Computed values

Calculations on cubic perovskite RbPbCl3 (Pm-3m) (compare: mixture) with BEEF-vdW against the same mixture relaxed again yield a reaction energy for formation from competing phases with the BEEF-vdW functional of 41 meV/atom.
With r²SCAN, we obtain for MoB$_3$ (No. 166) a Mo-4d N(E$_F$) per eV per Mo atom of 0.21 and a B-2p N(E$_F$) per eV per B atom of 0.064.
With r²SCAN, we obtain for Sr$_2$Pd$_{21}$As$_6$ (No. 225) a real part of the relative permittivity at 633 nm of -4.6 and an Im(ε) at 633 nm of 18.
Calculations on PtIn10S10 (Pbam) with r2SCAN+rVV10 yield an E_above_hull of 28 meV/atom, a cohesion energy of 3.71 eV atom⁻¹, a ρ of 5.49 g/cm3 and a formation energy per atom including spin-orbit coupling of -0.690 eV atom⁻¹.
With r2SCAN with spin–orbit coupling, we obtain for holes in YWN3 (C2/c) a max. power factor/τ (T = 300 K) of 5.6 ×10¹⁰ W/(m K² s), a max. power factor/τ (T = 600 K) of 13 ×10¹⁰ W/(m K² s) and a max. power factor/τ (T = 900 K) of 22 ×10¹⁰ W/(m K² s).
With r2SCAN+rVV10, we obtain for the 119Sn Mössbauer parameters of Sn$_4$GeTe$_4$Se (No. 160) an average Mössbauer isomer shift (IS) referenced to CaSnO$_3$ or SnO$_2$ of 3.44 mm/s.
With PET-OMat-S (machine-learned potential), we obtain for Cd$_5$HgSTe$_5$ (No. 156) a modulus of rigidity (Hill average) of 13.49 GPa, a VRH-averaged elastic modulus E of 35.97 GPa, an elastic stiffness constant C$_{11}$ of 54.96 GPa, an elastic stiffness constant C$_{12}$ of 29.68 GPa, an elastic stiffness constant C$_{13}$ of 22.76 GPa and an elastic stiffness constant C$_{33}$ of 62.57 GPa.
With r²SCAN, we obtain for a KGd(CO$_3$)$_2$(001) slab (No. 15) a surface energy of 0.41 J/m^2.
Calculations on WAs (Cmcm) with PET-OMAD-S (machine-learned potential) yield a volume of 15.7 Å3/atom.
Calculations on Ta(PO$_4$)$_2$ (No. 62) with r2SCAN shifted to the HSE06 gap yield an ideal solar cell efficiency η (thickness L = 0.5 μm, direct absorption) of 30.9 %.
With r²SCAN, we obtain for the (210) surface of HgAl2S4 (Fd-3m) a surface energy of 0.55 J/m^2.
Calculations on stannite Cu2HgSnSe4 (I-42m) with r²SCAN yield a thermal pressure slope ∂P$_{th}$/∂T along a at 300 K of 1.8 MPa/K, a temperature derivative of thermal pressure in the b direction at 300 K of 1.8 MPa/K and a ∂P$_c$/∂T at constant strain at 300 K of 1.6 MPa/K.
With r²SCAN, we obtain for TaWIr2 (Pmma) a V$_{zz}$ at the W nucleus of 5.64 ×10²¹ V/m².
Calculations on RbRh3S5 (C2/m) with r2SCAN shifted to the HSE06 gap yield a long-wavelength limit of the optical refractive index n$_∞$ of 3.47, a high-frequency dielectric constant of 12.1, a refractive index at 589 nm of 4.44, an optical birefringence (λ → ∞) of 0.313, a birefringence at 589 nm of 0.922 and a threshold energy for direct absorption of 1 per micrometer of 1.56 eV.
With r²SCAN, we obtain for Cd$_3$PCl$_3$ (No. 6) (in the Cd$_3$AsCl$_3$ lattice) a Debye characteristic temperature from elastic data of 155.8 K.
Calculations on ZrTe$_3$ (No. 11) (300 K) with r2SCAN+rVV10 (remark: metallic, and in good metals electrons carry most of the heat; the lattice part leaves out scattering by electrons, so may be too high) yield a Wiedemann-Franz electronic thermal conductivity κ$_{el}$ at 300 K in PBEsol with spin-orbit coupling of 18 W/(m K), a lattice thermal conductivity κ$_L$ in the a direction of 4.5 W/(m K), a LTC along the b-axis of 6.6 W/(m K) and a lattice thermal conductivity κ$_l$ in the c direction of 0.91 W/(m K).